BaSc2Si3O10 [P21/m, No. 11], n-type carriers by r2SCAN with spin–orbit coupling (remark: The electrons are so heavy that they may hop rather than move in bands, which the calculation assumes) => Seebeck coefficient at 900 K (doping 1e+18 per cm³) -873 μV/K, Seebeck coefficient at 900 K (doping 1e+19 per cm³) -674 μV/K, Seebeck coefficient at 900 K (doping 1e+20 per cm³) -476 μV/K, Seebeck coefficient at 900 K (doping 1e+21 per cm³) -276 μV/K
Ti2Co3NiAl10 [Amm2, No. 38], [010] axis strained uniaxially by -0.8% by r2SCAN => lattice constant a 5.495 Å, lattice constant b 5.450 Å, lattice constant c 14.39 Å, density 4.631 g/cm³, mean distance to the nearest neighbour 2.468 Å, shortest distance from Al to its first shell of neighbours 2.381 Å
Sr3Ag2Sc2O5S2 [I4/mmm, No. 139] by r2SCAN => distance to the next valence band 0.00 eV
AgBSe2 [P-1, No. 2] by HSE06 with spin–orbit coupling => undoped conductivity over relaxation time (900 K) 0.00023 ×10¹⁸ per Ω m s
NaLi2AsO4 [Pmn21, No. 31] by r2SCAN => formation energy -2.02 eV per atom
Na3TiCl6 [P21/c, No. 14] by r2SCAN+U => energy above hull 2 meV/atom, density 2.38 g/cm³
YSc2MgC [P4/mmm, No. 123] by r2SCAN => formation energy -0.36 eV per atom
RbHgBiBr6 [P312] by MACE-MPA-0 (machine-learned potential) => elastic constant C44 4.20 GPa, Poisson's ratio (Hill average) 0.304, longitudinal speed of sound in a polycrystal 1.840 km/s, transverse speed of sound in a polycrystal 0.976 km/s, elastic Debye temperature 93.29 K
RbTl2YCl6 [R3] by r2SCAN+rVV10 => distance to the next valence band 0.16 eV
Co2PdPt [Cmmm, No. 65] by r2SCAN => states at Fermi level with spin-orbit coupling 0.76 per eV per atom
Na3Fe5O9 [C2/c, No. 15] by r2SCAN+U => mean Bader charge (Na) 0.88 e, mean Bader charge (Fe) 1.82 e, mean Bader charge (O) -1.31 e
ZnBeTe2 [Pmn21, No. 31], Te_i defect by r2SCAN+rVV10 with HSE06 band edges => transition level above valence band (0/-1) 2.00 eV, transition level below conduction band (0/-1) 0.57 eV, transition level above valence band (-1/-2) 2.05 eV, transition level below conduction band (-1/-2) 0.52 eV
cubic CrN(100)/zircon-type ZrSiO4(110) heterointerface by r2SCAN+rVV10 with HSE06 band edges => valence offset (film less substrate) 3.05 eV, conduction offset (film less substrate) -1.82 eV
IrZnSn4 [C2/m, No. 12] by r2SCAN => permittivity at 633 nm (ε1) 3.0, permittivity at 633 nm (ε2) 32
IrGa2 [Cmcm, No. 63] by r2SCAN (remark: metallic, and in good metals electrons carry most of the heat) => bulk over shear modulus 2.17, longitudinal sound speed 4.92 km/s, transverse sound speed 2.63 km/s, mean sound speed 2.94 km/s, Debye temperature 352 K, minimum lattice thermal conductivity 0.92 W/(m K)
Ca2Au6In3 [Cmmm, No. 65] by r2SCAN => field gradient Vzz (Ca) -1.66 ×10²¹ V/m², field gradient's asymmetry (Ca) 0.47, quadrupole coupling size (Ca) 1.64 MHz, highest NQR line (Ca) 0.343 MHz
Zn2Ge2AsP3 [C2], Fe on Zn's site by r2SCAN with HSE06 band edges => unpaired electrons (charge +1) 5, unpaired electrons (charge 0) 4, unpaired electrons (charge -1) 3
WCo2B4 [Immm] by r2SCAN => unscreened plasma energy of free electrons 4.04 eV, least unscreened plasma energy over polarisations 3.36 eV, sunlight absorbed by an opaque piece 43 %, daylight through a 10 nm film 19 %, width of hyperbolic range 0.00 eV, mean interband ε2 from 800 to 2500 nm 33
MgHf4InC2 [P-6m2, No. 187] by r2SCAN => electrons per atom (filled shells, Hf 5d) 3.0, band centre from the Fermi level (filled shells, Hf 5d) -2.48 eV, electrons per atom (filled shells, In 5s) 1.1, band centre from the Fermi level (filled shells, In 5s) -5.42 eV, electrons per atom (filled shells, In 5p) 2.3, band centre from the Fermi level (filled shells, In 5p) -2.58 eV
Cs4HgZnP2 [R-3m] by HSE06 => calculated band gap 1.78 eV
ordered Sr2Cd0.5Hg0.5As2 [Cm, No. 8], (001) in-plane biaxial strain of -1% by HSE06 => calculated smallest direct gap 0.873 eV, energy relative to the unstrained cell 1.609 meV/atom, mean in-plane stress, positive in tension -0.899 GPa
ZrNiGa2 [I4mm, No. 107] by r2SCAN => formation energy -0.63 eV per atom
Zr2Rh3Si4 [Cmce], (010) surface by r2SCAN => surface energy 2.02 J/m²
NbCoAs [Pnma, No. 62] by r2SCAN => bulk modulus 213 GPa